Calculated properties

Calculations on a SnS2(0001)/ScPtSb(110) junction with r²SCAN+rVV10 with HSE06 band edges yield an E_v(SnS2) - E_v(ScPtSb) of -1.97 eV and an E_c(SnS2) - E_c(ScPtSb) of -0.463 eV.

With r²SCAN+rVV10, we obtain for KPdPS4 in P42/mnm an average on-site IFC (K) of 26 N/m, an average on-site IFC (Pd) of 221 N/m, an average on-site IFC (P) of 385 N/m and an average on-site IFC (S) of 162 N/m.

Calculations on electron transport in keutschite (AgCu2AsS4) with r²SCAN+SOC (remark: The undoped crystal's own electrons and holes change the coefficient by 10 μV/K or more up to 10¹⁸ per cm³ at 600 K and up to 10¹⁹ at 900 K, and the second set's often at heavier doping and lower temperature too. Those values hang on the gap, and on giving electrons and holes the same relaxation time. r2SCAN usually makes a gap too narrow. HSE06 gives these bands a gap of 1.21 eV) yield a maximum power factor divided by relaxation time at 300 K with a Seebeck coefficient magnitude of at least 100 μV/K of 6.0 ×10¹⁰ W/(m K² s).

With r²SCAN, we obtain for the (10-11) surface of CaZnPb in P63/mmc (remark: perhaps lowered by a distortion) a surface energy γ of 0.65 J/m2.

With HSE06, we obtain for Ru2Al3 in I4/mmm (-2% uniaxial strain along [100]) a lowest zone-center optical phonon frequency (negative if imaginary) of 150.4 cm^-1.

Calculations on TiIrCuSn in F-43m with r²SCAN yield an electron density-of-states effective mass of 4.8 m_0, a N_c at 300 K of 2.6e+20 cm⁻³, a splitting between the lowest and second-lowest conduction bands of 0.28 eV, a hole effective mass of 0.80 m_0, a hole density-of-states effective mass of 7.7 m_0 and an effective density of states for holes at T = 300 K of 5.4e+20 cm⁻³.

With r²SCAN, we obtain for LaSeF (lanthanum fluoride selenide) in P63/mmc a root-mean-square displacement of lanthanum along the c axis at 298 K of 0.089 Å, an rms displacement of La perpendicular to c at 298 K of 0.074 Å, a root-mean-square displacement of selenium along the c axis at 298 K of 0.083 Å, an rms displacement of Se perpendicular to c at 298 K of 0.093 Å, a root-mean-square displacement of fluorine along the c axis at 298 K of 0.116 Å and an rms displacement of F perpendicular to c at 298 K of 0.088 Å.

With r²SCAN+rVV10, we obtain for Ca3GaAs3 in P63/m a ΔE(VB1–VB2) of 0.09 eV.

With r²SCAN, we obtain for MgIn2N2 in R-3m (at T = 600 K) a lattice thermal conductivity along the a axis within a single 100 nm grain of 3.7 W/m·K, a b-axis κ_ph within one 100 nm crystallite of 3.7 W/m·K and an intragranular κ_lat along the c axis (grain size 100 nm) of 2.4 W/m·K.

Calculations on valence-band holes in BaAsS2 in P21/c with HSE06+SOC yield a maximum S²σ/τ at 300 K of 16 ×10¹⁰ W/(m K² s), a maximum S²σ/τ at 600 K of 25 ×10¹⁰ W/(m K² s) and a maximum S²σ/τ at 900 K of 28 ×10¹⁰ W/(m K² s).

With r²SCAN+SOC, we obtain for Ni3Cu in R-3m a Ni orbital moment for magnetization along the c axis of 0.044 μ_B and a nickel orbital moment m_orb for S ∥ a of 0.045 μ_B.

Calculations on Mg4Pd7Au in P-1 with r²SCAN yield a N(E_F) of 0.35 per eV per atom.

With r²SCAN, we obtain for SrLa2Ir in R-3m an Im ε_inter at ħω = 3 eV of 6.8 and an Im ε_inter at ħω = 5 eV of 5.1.

Calculations on Ce2BiCuS5 in Pnma with r²SCAN yield an effective electron mass in the b direction of 7.0 m_0, an electron effective mass m_e* along the c direction of 12 m_0 and a m_e* along a of 15 m_0.

Calculations on Sc3TcC4 in Immm with r²SCAN with the coupling to phonons yield an electronic specific heat coefficient γ calculated with r2SCAN of 5.73 mJ/(mol K²).

With r²SCAN, we obtain for Hf2N2Se in P-3m1 (at T = 600 K) a median v_g of heat-carrying phonons along the κ_max direction of 1.7 km/s and a median τ_ph (heat carriers, highest-κ direction) of 6.8 ps.